{"formula": "La5Cr3Tc3O18", "sg": "P1", "xc": "r2SCAN+U", "magnetic moment [μB/formula unit]": 0.00}
{"formula": "SmZnAsO", "sg": "R-3m", "xc": "DFT (r2SCAN)", "remark": "4f moments left out", "magnetic moment [μB per formula unit]": 0.00}
{"formula": "La2Ni2AsP", "sg": "P-6m2", "xc": "DFT (r2SCAN)", "total magnetic moment [μB/formula unit]": 0.00}
{"formula": "NaMnF3", "sg": "Pnma", "xc": "HSE06+D3", "remark": "in its own antiferromagnetic order", "total magnetic moment [μB/formula unit]": 0.00}
{"formula": "Sc2Ni6Ga", "sg": "C2/m", "xc": "DFT (r2SCAN)", "magnetic moment [μB per formula unit]": 0.00}
{"formula": "MnSb2Se5", "sg": "R-3m", "xc": "r2SCAN+rVV10", "total magnetic moment [μB per formula unit]": 3.0}
{"formula": "CaY12Zr2TcO24", "sg": "R-3", "xc": "DFT (r2SCAN)", "remark": "the magnetic order is undecided", "net magnetic moment [μB per formula unit]": 1.00}
{"formula": "TmCu4Ag", "sg": "F-43m", "xc": "DFT (r2SCAN)", "remark": "4f moments left out", "M_tot [μB per formula unit]": 0.00}
{"formula": "RbCoZnP2", "sg": "I-4m2", "xc": "DFT (r2SCAN)", "total magnetic moment per formula unit [μB]": 0.00}
{"formula": "CsRh4ZnAs3", "sg": "P4/mmm", "xc": "r2SCAN+rVV10", "net moment [μB/formula unit]": 0.00}
{"formula": "In2GaAlP4", "sg": "P2221", "xc": "r2SCAN+rVV10", "net magnetic moment [μB per formula unit]": 0.00}
{"formula": "Mn3Co3S2O4", "sg": "C2/m", "xc": "DFT (r2SCAN)", "remark": "another spin order may be lower", "total magnetic moment per formula unit [Bohr magnetons]": 14.43}